First-principles data

With PET-OMAD-S (machine-learned potential), we obtain for WC-type NbN (space group P-6m2) (at 7.5 GPa) a lowest optical phonon at the zone centre (negative if imaginary) of 527.0 cm⁻¹, a mean linear thermal expansion coefficient at 300 K of 5.119 10⁻⁶/K, a thermal expansion coefficient across the c axis at 300 K of 5.845 10⁻⁶/K, a thermal expansion coefficient along the c axis at 300 K of 3.667 10⁻⁶/K, a mean Grüneisen parameter at 300 K of 1.720 and a heat capacity at constant pressure at 300 K of 37.06 J/(mol K). In the lab, NbN (cubic, Fm-3m) at ambient pressure shows a linear thermal expansion coefficient of 10.1 10⁻⁶/K (293 to 1273 K) and a heat capacity of 45 J/(mol K). In the lab, NbN (phase not stated) at ambient pressure shows a linear thermal expansion coefficient of 10.1 10⁻⁶/K (293 to 543 K).
Calculations on Ca6Au5 (space group Immm) with r²SCAN yield an energy above hull of 52 meV/atom, a cohesive energy of 3.45 eV/atom, a states at Fermi level of 0.73 per eV per atom, an unenhanced Sommerfeld coefficient of 19.0 mJ/(mol K²), a density of 7.25 g/cm³ and a formation energy with spin-orbit coupling of -0.766 eV/atom.
With r²SCAN+U+rVV10, we obtain for Fe2ICl6 (space group C2/c) an energy above hull of 119 meV/atom, a states at Fermi level of 0.11 per eV per atom, an unenhanced Sommerfeld coefficient of 2.25 mJ/(mol K²), a density of 2.70 g/cm³ and a formation energy with spin-orbit coupling of -0.818 eV/atom.
With r²SCAN+rVV10, we obtain for Ba2P7I (space group P2_1/m) a vibrational entropy (50 K) of 50 J/(mol K), a vibrational entropy (100 K) of 124 J/(mol K), a vibrational entropy (200 K) of 239 J/(mol K), a vibrational entropy (298 K) of 323 J/(mol K), a vibrational entropy (600 K) of 485 J/(mol K) and a vibrational entropy (1000 K) of 610 J/(mol K).
Calculations on MgRh4Ir3 (space group C2/m) with r²SCAN yield an energy above hull of 31 meV/atom, a cohesive energy of 5.74 eV/atom, a states at Fermi level of 0.82 per eV per atom, an unenhanced Sommerfeld coefficient of 15.52 mJ/(mol K²), a density of 14.95 g/cm³ and a formation energy with spin-orbit coupling of -0.144 eV/atom.
Calculations on La5InSn3 (space group P6_3/mcm) with r²SCAN yield an energy above hull of 77 meV/atom, a cohesive energy of 4.33 eV/atom, a states at Fermi level of 0.79 per eV per atom, an unenhanced Sommerfeld coefficient of 16.65 mJ/(mol K²), a density of 6.68 g/cm³ and a formation energy with spin-orbit coupling of -0.797 eV/atom.
With r²SCAN, we obtain for Ni7Rh2Cu (space group P-1) an energy above hull of 23 meV/atom, a cohesive energy of 4.71 eV/atom, a states at Fermi level of 0.90 per eV per atom, an unenhanced Sommerfeld coefficient of 21.1 mJ/(mol K²) and a density of 9.90 g/cm³.
Calculations on BaGeN2 (space group Pbca) with r²SCAN, harmonic, at constant volume yield a harmonic heat capacity at 298 K by r2SCAN of 78.4 J/(mol K).